Simulation summary

[DFT (LDA)] CaRhBi2 [P4/nmm], (101) surface, 8.2 Å film (remark: doubtful: it includes the strain energy of another functional's geometry): surface energy = 0.7 J/m²
[DFT (r2SCAN)] Mn2ZnGa (001) surface [P4/mmm]: surface energy = 1.6 J/m²